DFT results

crystal & space group & theory & result \\
\hline
ZrY$_2$N$_2$ & R-3m & HSE06+D3(BJ) & unit-cell volume (hexagonal axes, 15 atoms) 242.2 Å³; volume per atom 16.15 Å³ \\
Li2Sn & Cmcm & r²SCAN & unit cell volume (Z = 4) 228.8 Å³ \\
Cd$_2$TeSe & P-4m2 & PBE+D3(BJ) & unit-cell volume 127.9 Å³; number of atoms in the cell 4 \\
antiperovskite SnCa$_3$O & Pm-3m & GGA-PBEsol & unit cell volume 109.2 Å³; number of atoms in the cell 5 \\
Sn$_2$Si$_5$Ge & Pm & PET-OMat-S (machine-learned potential) & conventional cell volume 194.3 Å³; number of formula units Z 1 \\
PtS (platinum(II) sulfide) & P4$_2$/mmc & AM05 & unit-cell volume (Z = 2) 73.36 Å³; volume per atom 18.34 Å³ \\
Co (cobalt) & Fm-3m & GGA-PBE & cell volume (4 atoms) 43.48 Å³ \\
NaLaO$_2$ (sodium lanthanum oxide) & R-3m & GGA-PBEsol & unit cell volume (hexagonal axes, 12 atoms) 190.7 Å³ \\
GaB3Sb3As & Pmm2 & HSE & unit cell volume 152.7 Å³; number of formula units Z 1 \\
ZrMoC2 & P-6m2 & r²SCAN & unit-cell volume (Z = 1) 45.62 Å³ \\
AlScTe & P4/nmm & r2SCAN+rVV10 & cell volume V 136.6 Å³; number of atoms in the cell 6 \\
Pb$_4$S$_2$SeTe & P3m1 & DFT-LDA & cell volume V 272.9 Å³; number of atoms in the cell 8 \\